Calculated properties

CoMnSeO₆ (space group #15)
functional: r2SCAN+U
elastic stiffness constant C44: 44.2 GPa
elastic stiffness constant C55: 77.3 GPa
elastic stiffness constant C66: 118 GPa
elastic stiffness constant C15: 27.7 GPa
elastic stiffness constant C25: -0.7 GPa
elastic stiffness constant C35: 35.9 GPa

amorphous silicon aluminum magnesium oxide (Si₀.₇₇Al₀.₁₄Mg₀.₀₉O₁.₈₄)
functional: r2SCAN+rVV10
remark: a learned potential made the glass
density: 2.348 g/cm³
modulus of elasticity in tension: 71.931 GPa
mean cation coordination number: 4.071
mean bond length ⟨d⟩: 1.682 Å
ΔE_form: -2.972 eV atom⁻¹

indium(III) telluride (space group #109)
functional: r2SCAN and r2SCAN+rVV10
total (electronic + ionic) dielectric constant: 9
measured: In2Te3 (F-43m): static permittivity = 16 (298 K)

MgTiB₄ (space group #191)
functional: r2SCAN meta-GGA
Ti 3d orbital occupancy per atom: 2.8
Ti 3d-band center vs. EF (occupied states): -3.14 eV
B 2p orbital occupancy per atom: 2.8
B 2p-band center vs. EF (occupied states): -4.61 eV